Calculated properties

formula  symmetry  theory  result
Al2In2SbAs3  P-4m2  PBEsol  unit cell volume 214.5 Å³; number of atoms in the cell 8; volume per atom 26.81 Å³
VWC  P3m1  vdW-DF-cx  unit cell volume (3 atoms) 34.58 Å³
AlAc3O6  Cmc2_1  r2SCAN  unit cell volume (40 atoms) 684.0 Å³
Sn2CuIn  Pmma  PBEsol  unit cell volume (Z = 2) 186.4 Å³
Ba2AsO  C2/m  r2SCAN  unit cell volume (16 atoms) 542.2 Å³; volume per atom 33.89 Å³
AgBi2  P-3m1  mBEEF  unit cell volume 83.12 Å³; number of formula units Z 1
SnCoFe4  P4/mmm  r2SCAN  unit cell volume (Z = 1) 77.94 Å³; volume per atom 12.99 Å³
Ni7Co2La3  R-3m  r2SCAN  unit cell volume (hexagonal axes) 544.7 Å³; number of formula units Z 3; volume per atom 15.13 Å³
Cs2LiAlH6  Fm-3m  AM05  unit cell volume 587.9 Å³; number of atoms in the cell 40
BeZnS2  R3m  r2SCAN  unit cell volume (hexagonal axes) 203.8 Å³; number of atoms in the cell 12; volume per atom 16.98 Å³
NbTaS  P4/nmm  r2SCAN  unit cell volume (Z = 4) 205.3 Å³
Al5Rh3  Cmm2  SOGGA  unit cell volume 223.7 Å³; number of atoms in the cell 16
SrGeN2  P4/nmm  PBE  unit cell volume 115.2 Å³; number of atoms in the cell 8; volume per atom 14.40 Å³
MgSnN2  I-42d  HSE06  unit cell volume 221.6 Å³; number of formula units Z 4; volume per atom 13.85 Å³
B2 AlPt  Pm-3m  r2SCAN  unit cell volume (Z = 1) 28.81 Å³
germanium carbide  P-6m2  PBE  unit cell volume (2 atoms) 22.72 Å³
NbTaO5  Pmn2_1  MACE-MPA-0 (machine-learned potential)  unit cell volume (14 atoms) 202.2 Å³
Ni4MnY  F-43m  r2SCAN  unit cell volume 326.6 Å³; number of atoms in the cell 24; volume per atom 13.61 Å³
VLi5Si2O8  C2  PBE+U  unit cell volume (Z = 2) 349.4 Å³
Cu3BiO6  Cmmm  r2SCAN  unit cell volume (Z = 2) 223.8 Å³; volume per atom 11.19 Å³
RhRbF6  R-3m  PBEsol  unit cell volume (hexagonal axes, 24 atoms) 393.0 Å³; volume per atom 16.37 Å³
Al16Os7Hf6  Fm-3m  r2SCAN  unit cell volume (Z = 4) 1843 Å³
RhLi2Cs2O4  Immm  r2SCAN  unit cell volume 290.2 Å³; number of atoms in the cell 18
Al2Mg2SrN4  P4/m  HSE06  unit cell volume 220.5 Å³; number of formula units Z 2; volume per atom 12.25 Å³